First-principles data

According to rev-vdW-DF2, rhombohedral COSe [R3m, No. 160] (keeping the COS lattice) (remark: without LO-TO splitting) has a highest zone-center phonon of 1950 cm-1. At the r2SCAN+rVV10 level, the (107) surface of tetragonal barium strontium bismuth oxide (BaSr3Bi2O) [I4mm, No. 107] (outermost layer Bi, subsurface Sr (out of SrO) and Sr) shows a work function of 3.52 eV. According to DFT-r2SCAN, La3Ru2In3 [C2/m] has an electrons per atom (filled shells, In 5s) of 1.2, a band centre from the Fermi level (filled shells, In 5s) of -5.53 eV, an electrons per atom (filled shells, In 5p) of 2.0 and a band centre from the Fermi level (filled shells, In 5p) of -1.91 eV. At the DFT-HSE06 level, orthorhombic yttrium copper oxide (Y2CuO4) [Cmce, No. 64] shows a volume of 12.5 Å³/atom. At the DFT-r2SCAN level, orthorhombic intermetallic Cs3Au6Tl5 [Immm, No. 71] shows a volume of 30.6 Å³/atom. According to r2SCAN shifted to the HSE06 gap, rhombohedral sodium zinc uranium nitride (Na4ZnU3N8) [R-3m, No. 166] has a calculated onset above band gap of 0.20 eV, an onset of direct absorption at 10 per μm of 3.25 eV, a direct absorption at 589 nm of 0.00 per μm and an efficiency of an ideal solar cell 0.5 μm thick by direct absorption of 9.3 %. At the r2SCAN with HSE06 band edges level, magnesium replacing yttrium (MgY) in hexagonal YInO3 [P6_3cm, No. 185] (on the 2a site, fractional coordinates 0, 0, 0) shows an emission width at 300 K (electron capture at charge 0) of 0.59 eV. At the DFT-r2SCAN level, hexagonal titanium gallium arsenide (Ti6GaAs2) [P-62m, No. 189] shows a calculated band gap of 0.00 eV. At the r2SCAN+rVV10 level, monoclinic HfTeS4 [P2/m, No. 10] shows a volume of 23.7 Å³/atom. At the PBEsol + spin-orbit coupling level, tetragonal intermetallic BaCuIn2Sn [I4mm, No. 107] shows a resistivity at 300 K of 21.0 μΩ cm. At the r2SCAN+U level, Pb2CoTeO6 [P-1] shows a mean Bader basin volume (Pb) of 19.2 Å³, a mean Bader basin volume (Co) of 9.0 Å³, a mean Bader basin volume (Te) of 8.3 Å³ and a mean Bader basin volume (O) of 12.3 Å³. According to DFT-r2SCAN, Ca4UN4 [C2/m] has a volume of 17.1 Å³/atom. According to DFT-HSE06, a neutral silver antisite on the indium site (AgIn) (next to 3 Ag and 6 In) in trigonal intermetallic Au3Ag3In2 [P3m1, No. 156] (32-atom host supercell) has a density of states within about 0.4 eV of the Fermi level of 0.258 states/eV per atom. At the HSE06+D3 level, cubic CsPbCl3 [Pm-3m, No. 221] shows a formation energy of -1.71 eV/atom. According to r2SCAN + spin-orbit coupling, C10H5ClO3 [P-1] has a valence spin splitting of 0.00 meV, a valence spin splitting coefficient α of 0.00 eV Å, a conduction spin splitting of 0.00 meV and a conduction spin splitting coefficient α of 0.00 eV Å. At the DFT-HSE06 level, gallium replacing aluminum adjacent to zinc replacing aluminum (GaAl–ZnAl) in alpha-Al2O3 [R-3c, No. 167] (remark: some electrons of Ga_Al–Zn_Al(-3) may be the host's own) shows a metastable transition level above valence band (-2/-3) of 7.51 eV and a metastable transition level below conduction band (-2/-3) of 0.60 eV. According to DFT-r2SCAN, monoclinic intermetallic Nb5V2Mo4 [C2/m, No. 12] has a nearest neighbours (V–Mo) of 2.63 Å and a nearest neighbours (Nb–Mo) of 2.69 Å. According to DFT-r2SCAN, tetragonal ordered Zr0.75Ti0.25O2 [I-42m, No. 121] has an elongation of the equilibrium shape of 1, a flatness of the equilibrium shape of 1.14, a share of the equilibrium shape on its main form of face of 48 %, a mean surface energy of the equilibrium shape of 1.39 J/m², a formation energy of a 5 nm particle of -3.494 eV per atom and a sphericity of the equilibrium shape of 0.94. At the DFT-HSE06 level, monoclinic Gd4FeO4Se4 [C2/m, No. 12] shows a calculated least direct gap of 0.37 eV. At the DFT-HSE06 level, the (001) surface of monoclinic Cu2ZrSSeTe [C2/m, No. 12] (14.0-Å-thick slab) shows a surface energy of 0.32 J/m2. At the r2SCAN+rVV10 level, monoclinic C8H12N2NiO4S2 [P2_1, No. 4] shows an elastic constant (C44) of 9.5 GPa, an elastic constant (C55) of 7.9 GPa, an elastic constant (C66) of 7.0 GPa, an elastic constant (C15) of 4.7 GPa, an elastic constant (C25) of 3.6 GPa and an elastic constant (C35) of -1.0 GPa. According to r2SCAN+rVV10, Se2S [P1] has an elastic constant (C44) of 3.8 GPa, an elastic constant (C55) of 7.3 GPa, an elastic constant (C66) of 2.4 GPa, an elastic constant (C14) of -0.9 GPa, an elastic constant (C15) of -0.2 GPa and an elastic constant (C16) of -0.9 GPa. At the DFT-r2SCAN level, the (100) surface of tetragonal ordered Mg1.5Zn0.5In [P4/mmm, No. 123] (outermost layer Mg (out of 3 Mg), subsurface 2 In (out of ZnIn2) and 3 Mg) shows a work function of 3.73 eV. At the r2SCAN with HSE06's shift level, Hf0.64Ti0.36O2 glass (remark: a learned potential made the glass) shows a calculated Tauc gap of 4.305 eV and a refractive index at 633 nm of 2.197. At the r2SCAN+U level, cubic yttrium vanadium fluoride (YVF6) [Fm-3m, No. 225] shows an elastic constant (C11) of 239 GPa, an elastic constant (C12) of 19.8 GPa and an elastic constant (C44) of 14.9 GPa. At the r2SCAN+U and HSE06 level, trigonal barium manganese tantalum oxide (Ba3MnTa2O9) [P-3m1, No. 164] shows an electronic permittivity of 4.25, an ionic permittivity of 32.4, a refractive index of 2.06, a birefringence of 0.018, a reflectance below the gap of 0.120 and an electronic polarisability of 26.2 Å³ per formula unit. According to DFT-HSE06, monoclinic Pb6S5Se [C2/m, No. 12] has a volume of 27.0 Å³/atom. At the r2SCAN+U level, monoclinic bismuth iron oxide (BiFeO3) [C2/c, No. 15] shows a sizes of spin moments (with spin-orbit coupling, Fe) of 3.92 μB. According to MACE-MPA-0 (machine-learned potential), the (101) surface of tetragonal strontium iron phosphide (SrFe2P2) [I4/mmm, No. 139] (3.6-Å-thick slab) has a surface energy of 1.48 J/m2. At the DFT-HSE06 level, monoclinic sodium lead rhenium chloride (Na2PbReCl8) [P2/m, No. 10] shows a calculated least direct gap of 2.37 eV. At the DFT-r2SCAN level, triclinic PdP3O9 [P-1, No. 2] (600 K) shows a lattice thermal conductivity (a) of 2.1 W/(m K), a lattice thermal conductivity (b) of 2.2 W/(m K) and a lattice thermal conductivity (c) of 2.6 W/(m K). At the PET-OMat-S (machine-learned potential) level, rhombohedral GaAl2BSb4 [R3m, No. 160] shows a shear modulus (Hill average) of 30.11 GPa, a Young's modulus (Hill average) of 76.06 GPa, an elastic constant C11 of 93.27 GPa, an elastic constant C12 of 32.29 GPa, an elastic constant C13 of 29.36 GPa and an elastic constant C33 of 114.8 GPa.